DFT results

Formula  Space group  Method  Result
ZnGaCr4S8 (zinc gallium chromium sulfide)  F-43m, no. 216  r²SCAN  shear modulus of elasticity 43.6 GPa; Young's modulus 112 GPa; Poisson ratio 0.28; density 3.96 g/cm^3; bulk modulus −V(∂P/∂V) 86.3 GPa; universal anisotropy factor AU 0.22
Sc6SbP3S2  C2/m, no. 12  r²SCAN  shear modulus of elasticity 63.7 GPa; Young's modulus 156 GPa; Poisson ratio 0.22; density 3.88 g/cm^3; bulk modulus −V(∂P/∂V) 94.2 GPa; universal anisotropy factor AU 0.36
Ti-Mo-Ga compound TiMo2Ga  Ama2, no. 40  r²SCAN  shear modulus of elasticity 82.1 GPa; Young's modulus 216 GPa; Poisson ratio 0.32; density 8.42 g/cm^3; bulk modulus −V(∂P/∂V) 197 GPa; universal anisotropy factor AU 0.35
La2CoAu  Amm2  r²SCAN  shear modulus of elasticity 17.6 GPa; Young's modulus 48.2 GPa; Poisson ratio 0.37; density 8.89 g/cm^3; bulk modulus −V(∂P/∂V) 59.9 GPa; universal anisotropy factor AU 0.46
Fe5B2P  I4/mcm, no. 140  r²SCAN  shear modulus of elasticity 123 GPa; Young's modulus 308 GPa
La-Ir-Zn compound LaIr2Zn2  P4/mmm, no. 123  r²SCAN  shear modulus of elasticity 31.9 GPa; Young's modulus 88.4 GPa; Poisson ratio 0.39; density 11.5 g/cm^3; bulk modulus −V(∂P/∂V) 125 GPa; universal anisotropy factor AU 1.4
Y-Pd-Cu-Ga compound Y2PdCu3Ga4  P-4m2, no. 115  r²SCAN  shear modulus of elasticity 37.8 GPa; Young's modulus 101 GPa; Poisson ratio 0.34; density 7.31 g/cm^3; bulk modulus −V(∂P/∂V) 107 GPa; universal anisotropy factor AU 0.87
Mn2RhSe4  Cm  r²SCAN  shear modulus of elasticity 27.3 GPa; Young's modulus 71.0 GPa; Poisson ratio 0.30; density 6.24 g/cm^3; bulk modulus −V(∂P/∂V) 58.1 GPa; universal anisotropy factor AU 0.28
Sc-Pt-In compound ScPt2In  Fm-3m, no. 225  r²SCAN  shear modulus of elasticity 27.5 GPa; Young's modulus 78.0 GPa; Poisson ratio 0.42; density 13 g/cm^3; bulk modulus −V(∂P/∂V) 158 GPa; universal anisotropy factor AU 18
Mg-Hf compound Mg5Hf  P4/mmm, no. 123  r²SCAN  shear modulus of elasticity 33.0 GPa; Young's modulus 81.0 GPa; Poisson ratio 0.23; density 3.77 g/cm^3; bulk modulus −V(∂P/∂V) 49.1 GPa; universal anisotropy factor AU 2.3
Fe5GaGe2 (iron gallium germanide)  I4/mmm, no. 139  r²SCAN  shear modulus of elasticity 59.3 GPa; Young's modulus 155 GPa; Poisson ratio 0.31; density 7.98 g/cm^3; bulk modulus −V(∂P/∂V) 134 GPa; universal anisotropy factor AU 1.1
Ag2CuVTe4 (silver copper vanadium telluride)  P-42m, no. 111  r2SCAN+rVV10  shear modulus of elasticity 12 GPa; Young's modulus 30 GPa
V6CuAl5  Immm  r²SCAN  shear modulus of elasticity 91.4 GPa; Young's modulus 220 GPa; Poisson ratio 0.20; density 4.88 g/cm^3; bulk modulus −V(∂P/∂V) 123 GPa; universal anisotropy factor AU 0.85
LaCu6P2  P4/mmm  r²SCAN  shear modulus of elasticity 42.7 GPa; Young's modulus 114 GPa; Poisson ratio 0.33; density 7.34 g/cm^3; bulk modulus −V(∂P/∂V) 113 GPa; universal anisotropy factor AU 1.7
Ni5AlSe8 (nickel aluminum selenide)  F-43m, no. 216  r²SCAN  shear modulus of elasticity 34.7 GPa; Young's modulus 91.2 GPa; Poisson ratio 0.31; density 6.01 g/cm^3; bulk modulus −V(∂P/∂V) 82.1 GPa; universal anisotropy factor AU 0.54
Co9Ge4B2  I-42m, no. 121  r²SCAN  shear modulus of elasticity 93.8 GPa; Young's modulus 244 GPa; Poisson ratio 0.30; density 8.73 g/cm^3; bulk modulus −V(∂P/∂V) 207 GPa; universal anisotropy factor AU 0.01